We ran HSE on a complex of a Ca substitutional on Hf and a Lu substitutional on Hf in monoclinic HfO₂ and found that its binding energy (positive if they attract) (Ca_Hf(-2) + Lu_Hf(-1) → Ca_Hf–Lu_Hf(-3)) is -0.38 eV.
We ran r²SCAN on a complex of a C substitutional on O and F in an interstitial position in baddeleyite (ZrO₂) (remark: C_O–F_i(0) can rearrange into a lower defect; the host may rearrange around C_O–F_i(0); C_O–F_i can rearrange into a lower defect; F_i can rearrange into a lower defect) and found that its binding energy (positive if they attract) (C_O(+1) + F_i(-1) → C_O–F_i(0)) is 1.81 eV.
When a complex of a La substitutional on Zr and a W substitutional on Hf in HfZrO₄ (Pc, monoclinic) (an ordered alloy) is calculated with r²SCAN (remark: La_Zr–W_Hf(-7) may not be converged; some electrons of La_Zr–W_Hf(-7) may be the host's own; the host may rearrange around La_Zr–W_Hf(-7); some electrons of W_Hf(-6) may be the host's own; W_Hf(-6) may not be converged; the host may rearrange around W_Hf(-6)), the binding energy (positive if they attract) (La_Zr(-1) + W_Hf(-6) → La_Zr–W_Hf(-7)) is -0.25 eV.
When a complex of an In substitutional on Ga and a S substitutional on N in wurtzite GaN (P6₃mc, hexagonal) is calculated with HSE, the binding energy (positive if they attract) (Fermi level at the valence band's top) is -0.21 eV, the binding energy (positive if they attract) (Fermi level at mid-gap) is -0.21 eV, the binding energy (positive if they attract) (Fermi level at the conduction band's bottom) is -0.21 eV and the binding energy (positive if they attract) (between neutral defects) is -0.21 eV.
We ran PBE0 on a complex of a B substitutional on Si and a B substitutional on Si in α-quartz SiO₂ (remark: the host may rearrange around B_Si–B_Si(0)) and found that its binding energy (positive if they attract) (B_Si(0) + B_Si(0) → B_Si–B_Si(0)) is 2.00 eV.